| Compound | Symmetry | Method | Hyperbolic bandwidth [eV] | Average interband ε₂ between 800 and 2500 nm |
|---|---|---|---|---|
| Sr2Cu3GaAl4 | No. 115 | r²SCAN | 0.00 | 33 |
| CaPd5In7 | No. 44 | r²SCAN | 0.00 | 53 |
| Mg4AgSn | C2/c | r²SCAN | 0.00 | 62 |
| SrPdGa | Pnma | r²SCAN | 0.00 | 33 |
| Zr2NbIn | No. 123 | r²SCAN | 0.00 | 42 |
| CaZr2Pd3 | No. 123 | r²SCAN | 0.00 | 27 |
| LaAu2Zn6 | No. 123 | r²SCAN | 0.00 | 35 |
| CaY | No. 164 | r²SCAN | 0.00 | 27 |
| Ca4Ag2Sn | R-3m | r²SCAN | 0.00 | 30 |
| Ca3Mg2Zn7 | No. 166 | r²SCAN | 0.00 | 42 |
| Mg4Rh2GaAl | No. 187 | r²SCAN | 0.03 | 19 |
| Ba2Ag7Zn2 | No. 12 | r²SCAN | 0.00 | 43 |
| Sr2Pd2Ga3 | C2/m | r²SCAN | 0.00 | 29 |
| ZrCuAg2 | No. 25 | r²SCAN | 0.00 | 55 |
| Au4GaBi | No. 12 | r²SCAN | 0.00 | 59 |
| Ti4N3 | No. 65 | r²SCAN | 0.00 | 32 |
| Ba3Pd2In3 | No. 63 | r²SCAN | 0.00 | 31 |
| FeNi4Rh | No. 191 | r²SCAN | 0.00 | 54 |
| NiPd2Pt | P4/mmm | r²SCAN | 0.00 | 47 |
| Sr2MgAu4Zn3 | No. 115 | r²SCAN | 0.00 | 45 |
| ordered BiAs0.5P0.5 | No. 160 | r²SCAN+rVV10 | 0.00 | 10 |
| BaCaN | R3m | r²SCAN+rVV10 | 0.53 | 1.7 |
| La2RhAu | No. 38 | r²SCAN | 0.00 | 32 |
| Sc2Pd2Ga3Al | No. 8 | r²SCAN | 0.00 | 30 |
| BaNi2Si2 | No. 63 | r²SCAN | 0.00 | 19 |
| Ca3Ag7Al2 | No. 166 | r²SCAN | 0.00 | 44 |
| Sr3CaY3Te8 | No. 166 | r²SCAN+rVV10 | 0.00 | 0.39 |
| Ca2AlSi3 | No. 44 | r²SCAN | 0.08 | 24 |
| Ca2RhPdN | No. 123 | r²SCAN | 0.00 | 31 |
| PaTcPO | P4/nmm | r²SCAN | 0.00 | 31 |
| CaPdP | I41md | r²SCAN | 0.00 | 10 |
| Cs3Ag2SrBr9 | No. 164 | r²SCAN+rVV10 | 0.00 | 6.6 |